First-principles data

GeVO₃ in R-3, start: HSE06 by DFT (HSE06) → HSE06 generalized Kohn–Sham gap underlying the G₀W₀ calculation 2.55 eV